Simulation summary

Calculations on amorphous Si56Li29Y15 oxide with r²SCAN+rVV10 (remark: a learned potential made the glass) yield a harmonic heat capacity (100 K) of 0.268 J/(g K), a harmonic heat capacity (150 K) of 0.423 J/(g K), a harmonic heat capacity (200 K) of 0.550 J/(g K), a harmonic heat capacity (250 K) of 0.651 J/(g K), a harmonic heat capacity (300 K) of 0.733 J/(g K) and a harmonic heat capacity (400 K) of 0.851 J/(g K). Calculations on NaH2AsO4·H2O (P212121) with DFT-HSE06 yield a computed band gap of 6.13 eV. Calculations on monoclinic Zr3Zn2Al4 (C2/m, no. 12) with DFT-r2SCAN yield a wavelength (dip in reflectance) of 440 nm and a reflectance (dip in reflectance) of 44 %. With r²SCAN+rVV10 shifted to the HSE06 gap, we obtain for trigonal ZnRe2O8 (P-3m1, no. 164) an onset of direct absorption at 1 per μm of 5.65 eV, a computed onset above band gap of 0.07 eV, an onset of direct absorption at 10 per μm of 5.72 eV, a direct absorption at 589 nm of 0.00 per μm and an efficiency of an ideal solar cell 0.5 μm thick by direct absorption of 0.0 %. With r²SCAN+U, we obtain for NaHf2VF11 (C2/m) a mean Bader charge (Na) of 0.92 e, a mean Bader charge (Hf) of 2.93 e, a mean Bader charge (V) of 1.67 e and a mean Bader charge (F) of -0.77 e. Calculations on P-4m2 AlGaAs2(100) [zincblende (110)] on F-43m CuBr(110) with r²SCAN+rVV10 yield a work of separation of 1.07 J/m², a shortest distance across of 2.28 Å and an interface dipole of 0.20 eV. With DFT-r2SCAN, we obtain for a (001) slab of orthorhombic SrSn (Cmcm, no. 63) (terminated by SrSn over SrSn) a tensile surface stress averaged over directions of 1.4 N/m. With HSE06+D3(BJ), we obtain for S (Cmcm) a computed band gap of 1.68 eV. In experiments on S (native sulfur, Fddd), the band gap is 2.6 eV (approximate). With DFT-HSE06, we obtain for rhombohedral Cs5AgSb2 (R-3m, no. 166) a computed band gap of 1.52 eV. Calculations on Cs2Mo3As3 (P-6m2) with DFT-r2SCAN yield a density of 5.68 g/cm³, an energy above competing phases of -28 meV/atom, a cohesive energy of 3.80 eV/atom and a states at Fermi level of 0.37 per eV per atom. Calculations on Mg5MnPt6 (Immm) with DFT-HSE06 (remark: not the ground state) yield a computed band gap of 0.00 eV. With DFT-HSE06, we obtain for Ca2CrNbO6 (P21/c) (remark: not the ground state) a computed band gap of 3.52 eV.